Compound & Space group & Method & Result \\
\hline
Al$_3$NSb$_2$ & I-4m2, no. 119 & DFT-PBEsol & V/N 20.8 Å3/atom \\
InNScZr & P6$_3$mc, no. 186 & DFT-r2SCAN & mass per unit volume 6.36 g/cm^3; decomposition energy (negative if stable) 8 meV/atom; cohesive energy 5.54 eV atom⁻¹; N(E$_F$) 0.22 per eV per atom \\
Au$_3$Cs$_4$H$_2$N & Amm2, no. 38 & DFT-HSE06 & computed smallest valence-to-conduction band separation at the same k-point 1.94 eV \\
O$_8$Sn$_3$Zr & P2, no. 3 & DFT-PBEsol & E$_b$ (hydrogenic donor) 20.21 meV; effective donor Bohr radius a$_D$ 22.3 Å; static dielectric constant for point-charge screening 15.9 \\
SnSi7Ge8 & P-4m2 & GFN1-xTB (tight binding) & computed minimum vertical band gap 0.268 eV \\
Al$_2$As$_4$MgSi & Cmc2$_1$, no. 36 & DFT-HSE06 & computed smallest valence-to-conduction band separation at the same k-point 1.39 eV \\
La$_4$PSe$_3$ & Pm-3m, no. 221 & DFT-r2SCAN & intrinsic resistivity at 300 K 20.0 micro-ohm cm \\
ordered Ga$_{0.5}$Al$_{0.5}$As & P3m1, no. 156 & PET-OMat-S+D3(BJ) (machine-learned potential) & V/N 22.8 Å3/atom \\
Sc4N2S3 & C2/c & DFT-r2SCAN & formation energy -2.05 eV atom⁻¹ \\
MnO$_6$Ti$_3$ & P1, no. 1 & r2SCAN+U & mass per unit volume 4.52 g/cm^3; decomposition energy (negative if stable) 17 meV/atom \\
lanthanum magnesium titanate (La$_2$MgTiO$_6$) & P2$_1$/m, no. 11 & PBEsol, of the electrons alone, at long wavelengths & optical index n 2.312; optical anisotropy Δn 0.048 \\
ClISi & C2/m, no. 12 & r2SCAN+rVV10 & V/N 32.5 Å3/atom \\